DFT results

melt-quenched amorphous hafnium-silicon-nitrogen-oxygen (18.2 at.% Hf, 18.2 at.% Si, 18.2 at.% N and 45.5 at.% O), holes trapped by the film itself, site-averaged | DFT-r2SCAN (remark: the same calculation in HSE06 failed its lab check in oxides; a learned potential made the glass) | (2+/+) level relative to the valence band maximum: -0.08 eV | (+/0) level relative to the valence band maximum: 0.18 eV | (2+/0) level relative to the valence band maximum: 0.05 eV
Ga₂Na₈O₇ in P2₁/c, no. 14, Naᵢ center | DFT-HSE06 | (+/0) level relative to the valence band maximum: 3.90 eV | (+/0) level's depth below the conduction band minimum: 0.07 eV
M'-TaLuO₄ in P2/c, no. 13, V_O center, on the 4g position, fractional coordinates 0.27, 0.43, -0.0 | DFT-HSE06 (remark: further charges may be stable) | (2+/0) level relative to the valence band maximum: 3.83 eV | (2+/0) level's depth below the conduction band minimum: 1.93 eV | (0/−) level relative to the valence band maximum: 5.03 eV | (0/−) level's depth below the conduction band minimum: 0.73 eV | (−/2−) level relative to the valence band maximum: 5.29 eV | (−/2−) level's depth below the conduction band minimum: 0.46 eV
ZrKCsS₃ in C2/c, no. 15, K_Zr center | DFT-HSE06 | (3+/+) level relative to the valence band maximum: 0.93 eV | (3+/+) level's depth below the conduction band minimum: 2.07 eV | (+/−) level relative to the valence band maximum: 1.40 eV | (+/−) level's depth below the conduction band minimum: 1.60 eV
HfScCuSe₄ in Imma, no. 74, N_Se center, 8h position, fractional coordinates 0, 0.01, 0.25 | r2SCAN with HSE06 band edges | (0/−) level relative to the valence band maximum: 0.01 eV | (0/−) level's depth below the conduction band minimum: 0.58 eV
Ga₄Sb₃As in I4̄2m, no. 121, Hᵢ center | r2SCAN+rVV10 with HSE06 band edges | (+/−) level relative to the valence band maximum: 0.45 eV | (+/−) level's depth below the conduction band minimum: 0.42 eV
cubic Sc2O3 in Ia-3, Al on Sc's site next to N on O's site | PBE0 | (2+/0) level relative to the valence band maximum: 2.50 eV | (0/−) level relative to the valence band maximum: 2.84 eV
GeSb₄S₇ in P2₁/m, no. 11, V_Sb center, 2e site (0.85, 0.25, 0.45) | r2SCAN+rVV10 with HSE06 band edges (remark: further charges may be stable) | (+/−) level relative to the valence band maximum: 0.52 eV | (+/−) level's depth below the conduction band minimum: 1.11 eV | (−/3−) level relative to the valence band maximum: 0.54 eV | (−/3−) level's depth below the conduction band minimum: 1.09 eV
tetragonal CdCu₂GeSe₄, V_Cu center | r2SCAN with HSE06 band edges | (0/−) level relative to the valence band maximum: 0.05 eV | (0/−) level's depth below the conduction band minimum: 0.80 eV
Zn₂SeS in P3m1, no. 156, Al_Zn center, Wyckoff position 1b at (1/3, 2/3, 0.48) | DFT-HSE06 | (+/0) level relative to the valence band maximum: 2.63 eV | (+/0) level's depth below the conduction band minimum: 0.03 eV
amorphous Si2N2O, H on N's site, mean over sites | DFT-HSE06 (remark: this method failed its lab check in oxides; a learned potential made the glass) | (2+/0) level relative to the valence band maximum: 1.51 eV | (2+/0) level's depth below the conduction band minimum: 3.18 eV
2H-MoS₂, Ta_Mo–V_Mo complex | DFT-HSE06 | (0/−) level relative to the valence band maximum: 0.15 eV | (0/−) level's depth below the conduction band minimum: 1.29 eV
GeNb₂O₆ in Cc, no. 9, F_O center, site at 0.06 0.08 0.29, multiplicity 4, Wyckoff letter a | r2SCAN with HSE06 band edges (remark: further charges may be stable) | (+/0) level relative to the valence band maximum: 2.26 eV
BeZn₂O₃ in Imm2, no. 44, Li_Be center | DD-RSH-CAM (remark: further charges may be stable) | (+/0) level relative to the valence band maximum: 1.22 eV | (+/0) level's depth below the conduction band minimum: 3.94 eV | (0/−) level relative to the valence band maximum: 1.30 eV | (0/−) level's depth below the conduction band minimum: 3.86 eV
In₃BiS₄ in Cc, no. 9, F_S center, site at 0.37 0.22 0.07, multiplicity 4, Wyckoff letter a | DFT-HSE06 | (+/0) level relative to the valence band maximum: 1.19 eV | (+/0) level's depth below the conduction band minimum: 0.01 eV
rutile GeO2 in P42/mnm, N on O's site next to interstitial H | PBE0 | (+/0) level relative to the valence band maximum: 0.78 eV
Ca₆Sb₂AsP in P2₁/c, no. 14, Sb_P center | DFT-HSE06 (remark: further charges may be stable) | (2+/0) level relative to the valence band maximum: 0.11 eV | (2+/0) level's depth below the conduction band minimum: 1.58 eV
HgCuAgSiSe₄ in I4̄, no. 82, Ag_Hg center | r2SCAN with HSE06 band edges | (0/−) level relative to the valence band maximum: 0.04 eV | (0/−) level's depth below the conduction band minimum: 0.81 eV
CaSeO4 in I41/a, interstitial H | r2SCAN with HSE06 band edges | (+/0) level relative to the valence band maximum: 3.24 eV | (+/0) level's depth below the conduction band minimum: 2.53 eV | (0/−) level relative to the valence band maximum: 3.40 eV | (0/−) level's depth below the conduction band minimum: 2.38 eV
Bi₂O₂Se in C2/c, no. 15, Pb_Bi center | r2SCAN+rVV10 with HSE06 band edges | (+/−) level relative to the valence band maximum: 0.76 eV | (+/−) level's depth below the conduction band minimum: 0.85 eV
melt-quenched amorphous strontium-titanium-oxygen (20 at.% Sr, 20 at.% Ti and 60 at.% O), In_Ti center, site-averaged | DFT-HSE06 (remark: this method failed its lab check; a learned potential made the glass; the carrier often lies away from the defect) | (−/2−) level relative to the valence band maximum: 4.30 eV | (−/2−) level's depth below the conduction band minimum: 0.50 eV
PdBaNaH₃ in P6₃/mmc, no. 194, V_H center | DFT-HSE06 | (+/0) level relative to the valence band maximum: 1.33 eV | (+/0) level's depth below the conduction band minimum: 1.02 eV | (0/−) level relative to the valence band maximum: 1.91 eV | (0/−) level's depth below the conduction band minimum: 0.44 eV
4H-SiC in P6₃mc, no. 186, Ga_Si–Cᵢ complex | DFT-r2SCAN | (+/0) level relative to the valence band maximum: 1.23 eV | (0/−) level relative to the valence band maximum: 1.68 eV
Zn₇P₁₀ in Fdd2, no. 43, V_P center, at (0.04, 0.44, 0.86) on the 16b Wyckoff position | r2SCAN with HSE06 band edges (remark: further charges may be stable) | (+/−) level relative to the valence band maximum: 0.93 eV | (+/−) level's depth below the conduction band minimum: 1.18 eV
HgMg₂S₃ in Fdd2, no. 43, Fe_Mg center, site at 0 0 0, multiplicity 8, Wyckoff letter a | r2SCAN with HSE06 band edges | (+/0) level relative to the valence band maximum: 1.54 eV | (+/0) level's depth below the conduction band minimum: 1.20 eV
InP, Be_In–Mg_In complex | DFT-HSE06 | (0/2−) level relative to the valence band maximum: 0.30 eV | (0/2−) level's depth below the conduction band minimum: 1.05 eV
xenotime ErPO₄, C_O center | r2SCAN with HSE06 band edges (remark: further charges may be stable; 4f levels left out) | (−/2−) level relative to the valence band maximum: 5.28 eV | (−/2−) level's depth below the conduction band minimum: 2.80 eV
Nb₃CuO₈ in P2₁/c, no. 14, C_O center, 4e site (0.35, 0.6, 0.54) | r2SCAN with HSE06 band edges (remark: further charges may be stable) | (0/2−) level relative to the valence band maximum: 0.44 eV | (0/2−) level's depth below the conduction band minimum: 1.33 eV
La₂O₂Te in I4/mmm, no. 139, Oᵢ center | r2SCAN with HSE06 band edges (remark: further charges may be stable) | (0/2−) level relative to the valence band maximum: 1.24 eV | (0/2−) level's depth below the conduction band minimum: 1.53 eV
KAgO in I4/mmm, #139, neodymium on the silver site | r2SCAN with HSE06 band edges (remark: further charges may be stable; 4f levels left out) | (2+/+) level relative to the valence band maximum: 1.58 eV | (2+/+) level's depth below the conduction band minimum: 1.36 eV | (+/0) level relative to the valence band maximum: 2.35 eV | (+/0) level's depth below the conduction band minimum: 0.59 eV
wurtsalt ZnZrN2 in P3m1, Zn on N's site, site 1c at 2/3 1/3 0.19 | DFT-HSE06 | (−/2−) level relative to the valence band maximum: 2.72 eV | (−/2−) level's depth below the conduction band minimum: 0.49 eV | (2−/3−) level relative to the valence band maximum: 3.00 eV | (2−/3−) level's depth below the conduction band minimum: 0.21 eV
Ca2Sb2O7 in Imma, La on Ca's site, site 4c at 0.25 0.25 0.25 | DFT-HSE06 | (+/0) level relative to the valence band maximum: 3.76 eV | (+/0) level's depth below the conduction band minimum: 0.02 eV